rhombohedral CaCuCl6 [R-3] / DFT (PBEsol) / cell volume V (hexagonal axes, Z = 3): 536.4 Å³
monoclinic In2SeS [Cm] / PET-OMAD-S+D3(BJ) (machine-learned potential) / unit cell volume: 622.1 Å³ / number of formula units Z: 6